SiC (No. 44) by r²SCAN → unit cell volume (8 atoms) 90.27 Å³
B₂Al₂NAsP₂ (No. 5) by GGA-PBEsol → unit cell volume 217.7 Å³, number of atoms in the cell 16
cubic KCdF₃ (No. 221) by TPSS → unit cell volume (Z = 1) 88.10 Å³
Ni₆ZnSb (No. 187) by r²SCAN → unit cell volume 94.32 Å³, number of atoms in the cell 8
NaIF (No. 139) by WC → unit cell volume 277.6 Å³, number of atoms in the cell 12
Nb₃Mo₂O₁₂ (No. 60) by r²SCAN → unit cell volume (68 atoms) 1206 Å³, volume per atom 17.73 Å³
IrSbP (No. 14) by r²SCAN → unit cell volume (12 atoms) 223.9 Å³
MoGe3S4Se4 (P3m1) by r²SCAN+rVV10 → unit cell volume (12 atoms) 250.8 Å³, volume per atom 20.90 Å³